Calculated properties

According to r²SCAN, Bi<sub>2</sub>NiY (space group P4/nmm, No. 129) has an interband ε2 (3 eV) of 10 and an interband ε2 (5 eV) of 9.5.
At the HSE06 level, As<sub>2</sub>Ba<sub>4</sub>Te (space group Pnma, No. 62) shows a theoretical band gap of 1.69 eV.
At the HSE06 level, a Zn–Zn defect pair (Zn<sub>Sn</sub>–Zn<sub>Sn</sub>) in rutile O<sub>2</sub>Sn (remark: Zn_Sn–Zn_Sn(-4) may not be converged; shallow levels aren't counted) shows a lowest stable charge of -4 e.
According to r²SCAN, NaPu(HF2)2F2 (space group P21/c, #14) has an energy above hull of 70 meV/atom, a cohesive energy of 4.33 eV/atom, a density of 4.97 g/cm³ and a formation energy with spin-orbit coupling of -2.886 eV/atom.
According to r2SCAN with HSE06 band edges, a Br substitutional on S (Br<sub>S</sub>) in PRuS (space group P2<sub>1</sub>/c, No. 14) has a unpaired electrons (charge +1) of 0.00, a unpaired electrons (charge 0) of 1 and a unpaired electrons (charge -1) of 0.00.
According to r2SCAN + spin-orbit coupling, beta-Ge<sub>2</sub>Hg<sub>3</sub>K<sub>2</sub>S<sub>8</sub> has a undoped Seebeck coefficient with scattering by density of states (900 K) of -822 μV/K.
According to HSE06, CuO<sub>8</sub>Se<sub>2</sub>Tl (space group R-3, No. 148) has a theoretical least direct gap of 1.51 eV and a theoretical band gap with spin-orbit coupling of 1.50 eV.
At the r2SCAN+U level, CoO<sub>4</sub>SrY (space group I4mm, No. 107) shows an elastic constant (C11) of 363 GPa, an elastic constant (C12) of 50.9 GPa, an elastic constant (C13) of 93.7 GPa, an elastic constant (C33) of 344 GPa, an elastic constant (C44) of 95.0 GPa and an elastic constant (C66) of 83.0 GPa.
At the r²SCAN level, the (110) surface plane of CaReO<sub>4</sub>Cl·2H<sub>2</sub>O (space group Cmcm, No. 63) (O-terminated, with Cl beneath) shows a surface energy of 0.36 J/m².
According to r2SCAN+rVV10, C2/c BiVO4(110) on P-3m1 Ho2O2Se(0001) has a work of separation of 0.84 J/m², a shortest distance across of 2.20 Å and an interface dipole of -0.43 eV.
At the HSEsol, of the electrons alone, at long wavelengths level, La<sub>2</sub>O<sub>12</sub>Ta<sub>3</sub>Y (space group C2/c, No. 15) shows a refractive index of 2.038 and a birefringence of 0.108.
According to r²SCAN, Ta2RuPtSn2 (space group I-42d) has a vibrational free energy (50 K) of 29 meV/atom, a vibrational free energy (100 K) of 25 meV/atom, a vibrational free energy (200 K) of 6 meV/atom, a vibrational free energy (298 K) of -25 meV/atom, a vibrational free energy (600 K) of -162 meV/atom and a vibrational free energy (1000 K) of -403 meV/atom.